{"compound": "Ba3Mo2O8", "space_group": "C2/c", "method": "r2SCAN+U", "volume of the unit cell [Å³]": 883.5, "number of atoms in the cell": 52}